{"formula": "ordered Sc0.25Ga0.25Al0.5N", "sg": "No. 65", "xc": "PET-OMat-S (machine-learned potential)", "conventional cell volume [Å³]": 154.0, "number of atoms in the cell": 16, "volume per atom [Å³]": 9.623}
{"formula": "KBaSF", "sg": "P4/nmm", "xc": "PET-MAD-S 1.6 (machine-learned potential)", "conventional cell volume (Z = 2) [Å³]": 205.9}
{"formula": "B1 scandium nitride", "xc": "SCAN", "conventional cell volume (Z = 4) [Å³]": 91.04}
{"formula": "Nb3N2", "sg": "R-3c", "xc": "HISS+SOC", "conventional cell volume (hexagonal axes, Z = 6) [Å³]": 363.3}
{"formula": "Cd2Hg2Te5Zn", "sg": "No. 44", "xc": "PBEsol", "conventional cell volume [Å³]": 659.3, "number of formula units Z": 2}
{"formula": "FeRu(BO3)2", "sg": "P-1", "xc": "r2SCAN+U", "conventional cell volume [Å³]": 93.40, "number of atoms in the cell": 10}
{"formula": "GaAl4P3Sb2", "sg": "R3m", "xc": "SevenNet-0+D3(BJ) (machine-learned potential)", "conventional cell volume (hexagonal axes) [Å³]": 696.3, "number of formula units Z": 3, "volume per atom [Å³]": 23.21}
{"formula": "Ge2Ru2Tb", "sg": "No. 139", "xc": "r2SCAN", "conventional cell volume [Å³]": 176.6, "number of atoms in the cell": 10, "volume per atom [Å³]": 17.66}
{"formula": "Cr3Fe2O12", "sg": "No. 14", "xc": "r2SCAN+U+rVV10", "conventional cell volume (Z = 4) [Å³]": 938.4}
{"formula": "Co3Sn2S2", "sg": "R-3m", "xc": "MS2", "conventional cell volume (hexagonal axes, 21 atoms) [Å³]": 326.1}
{"formula": "AlNi4Zn3", "sg": "No. 139", "xc": "LDA", "conventional cell volume [Å³]": 179.0, "number of formula units Z": 2, "volume per atom [Å³]": 11.19}
{"formula": "Fe3Sc2Si3", "sg": "No. 65", "xc": "r2SCAN", "conventional cell volume [Å³]": 710.4, "number of atoms in the cell": 48, "volume per atom [Å³]": 14.80}
{"formula": "IrB (iridium monoboride)", "sg": "No. 63", "xc": "MACE-MPA-0 (machine-learned potential)", "conventional cell volume [Å³]": 90.34, "number of formula units Z": 4, "volume per atom [Å³]": 11.29}
{"formula": "Mn2O8OsTl", "sg": "No. 65", "xc": "r2SCAN+U", "conventional cell volume (24 atoms) [Å³]": 266.6}
{"formula": "AgBr6LiSn2", "sg": "No. 146", "xc": "PET-OMat-S (machine-learned potential)", "conventional cell volume (hexagonal axes, Z = 3) [Å³]": 963.0, "volume per atom [Å³]": 32.10}
{"formula": "L12 Fe3Pt", "xc": "MEAM (force field)", "conventional cell volume (Z = 1) [Å³]": 50.44}
{"formula": "Hf3N4 (hafnium(IV) nitride)", "sg": "No. 12", "xc": "r2SCAN", "conventional cell volume [Å³]": 183.8, "number of atoms in the cell": 14, "volume per atom [Å³]": 13.13}
{"formula": "ordered In0.4Ga0.6Sb", "sg": "No. 160", "xc": "PET-OMat-S (machine-learned potential)", "conventional cell volume (hexagonal axes, 30 atoms) [Å³]": 980.4}
{"formula": "IrSi2Ti2", "sg": "No. 127", "xc": "PBEsol", "conventional cell volume [Å³]": 143.7, "number of formula units Z": 2}
{"formula": "GaInMn6N2", "sg": "No. 123", "xc": "MACE-MPA-0 (machine-learned potential)", "conventional cell volume [Å³]": 117.5, "number of formula units Z": 1}
{"formula": "PbTcF6", "sg": "C2/m", "xc": "r2SCAN", "conventional cell volume (Z = 2) [Å³]": 295.0}
{"formula": "Se4TeZn5", "sg": "No. 119", "xc": "HSE06", "conventional cell volume [Å³]": 486.2, "number of formula units Z": 2}
{"formula": "PbO2 (lead dioxide)", "sg": "No. 58", "xc": "PBEsol", "conventional cell volume [Å³]": 85.10, "number of formula units Z": 2, "volume per atom [Å³]": 14.18}
{"formula": "NiScSe", "sg": "No. 10", "xc": "r2SCAN+rVV10", "conventional cell volume (78 atoms) [Å³]": 1391}
{"formula": "CuZnBi", "sg": "Cmcm", "xc": "r2SCAN+D3(BJ)", "conventional cell volume [Å³]": 238.1, "number of formula units Z": 4}
{"formula": "BrISe", "sg": "No. 8", "xc": "r2SCAN+rVV10", "conventional cell volume (6 atoms) [Å³]": 193.0}
{"formula": "Bi2MoO6", "sg": "No. 64", "xc": "r2SCAN", "conventional cell volume [Å³]": 481.3, "number of atoms in the cell": 36}
{"formula": "InOPb3", "sg": "No. 221", "xc": "HSE06", "conventional cell volume (5 atoms) [Å³]": 126.5}
{"formula": "CaSnSiO5", "sg": "C2/c", "xc": "r2SCAN+rVV10", "conventional cell volume [Å³]": 387.8, "number of atoms in the cell": 32}
{"formula": "Cu2GdZn", "sg": "No. 194", "xc": "r2SCAN", "conventional cell volume [Å³]": 139.4, "number of atoms in the cell": 8}
{"formula": "Co2IrV3", "sg": "No. 12", "xc": "PET-OMat-S (machine-learned potential)", "conventional cell volume [Å³]": 150.0, "number of atoms in the cell": 12, "volume per atom [Å³]": 12.50}
{"formula": "CdCl2FTl", "sg": "No. 11", "xc": "r2SCAN+rVV10", "conventional cell volume [Å³]": 241.8, "number of formula units Z": 2}